Within r²SCAN, Hf3P (P4_2/n) is found to have a formation energy of -0.86 eV/atom.